Computed values

[PET-OMat-S (machine-learned potential)] L12 MnNi3 (Pm-3m, no. 221): lowest optical phonon frequency at Γ (imaginary shown as negative) = 211.1 cm^-1
[r²SCAN] Sc3NiSi3 (Pnma, no. 62): 3d orbital population per Sc atom (occupied states) = 2.0, Sc 3d-band center vs. EF (occupied states) = -2.01 eV, 3d orbital population per Ni atom (occupied states) = 8.9, Ni 3d-band center vs. EF (occupied states) = -2.29 eV, 3p orbital population per Si atom (occupied states) = 3.2, Si 3p-band center vs. EF (occupied states) = -3.22 eV
[HSE] monoclinic gallium oxide, iron–hydrogen defect pair (Fe_Ga–H_i): binding energy Eb for Fermi level at the host's own trapped hole's level (> 0 is attractive) = -0.31 eV, binding energy Eb for EF at midgap (> 0 is attractive) = 0.02 eV, binding energy Eb for EF at the CBM (> 0 is attractive) = 0.70 eV, binding energy Eb for neutral defects (> 0 is attractive) = 1.09 eV
[r2SCAN+rVV10 with HSE06 band edges] BaF2(110)/ScAlO3(001) heterojunction: VBO (BaF2 − ScAlO3) = -3.42 eV, CBO (BaF2 − ScAlO3) = -1.12 eV
[r2SCAN+rVV10] C2/m TaSb2(20-1) on Imma Zn2SnO4(010) [spinel (110)]: shortest interatomic distance across the interface = 1.83 Å, interfacial dipole energy = 0.686 eV
[r2SCAN+U] Bi2MnF12 (P1, no. 1): Nv at 300 K = 1.2e+21 per cm³, spacing between the uppermost valence band and the next one of like spin = 0.05 eV, splitting between the highest spin-up and highest spin-down valence states = 0.04 eV
[r2SCAN+SOC] Sr2NCl3 (C2/m, no. 12): spin splitting of the valence band = 0.00 meV, VB spin-splitting coefficient α = 0.00 eV Å, conduction-band spin splitting Δc = 0.00 meV, conduction-band spin-splitting constant α = 0.00 eV Å
[GGA-PBEsol] CoIrAgAl3 (I4/mmm, no. 139): lowest optical phonon frequency at Γ (imaginary shown as negative) = 69.48 cm^-1
[r²SCAN] Sr2Pt4Ge3Sb (P-4m2, no. 115): EFG tensor eigenvalue Vzz for Sr = 1.40 ×10²¹ V/m², Sr-site field-gradient asymmetry parameter = 0.44, Sr NQCC (absolute value) = 10.4 MHz, highest Sr NQR frequency = 1.70 MHz, EFG tensor eigenvalue Vzz for Sb = -16.6 ×10²¹ V/m², Sb-site field-gradient asymmetry parameter = 0.00
[r2SCAN with HSE06 band edges] Sr2GeO4 (strontium orthogermanate) (Pna21, no. 33), oxygen vacancy (VO), Wyckoff 4a (0.25, 0.51, 0.36), at the chemical potential limit that most favors the defect (remark: further charges may be stable): formation energy with the Fermi level at midgap = 0.21 eV
[r²SCAN] ScRuAl4 (Pmma, no. 51): real permittivity ε′ at 633 nm = -2.4, optical dielectric constant (imaginary part, 633 nm) = 23
[r²SCAN] NiRhPd (I4mm): EFG tensor eigenvalue Vzz for Pd = 1.54 ×10²¹ V/m², Pd-site field-gradient asymmetry parameter = 0.00, Pd NQCC (absolute value) = 24.5 MHz, highest Pd NQR frequency = 7.36 MHz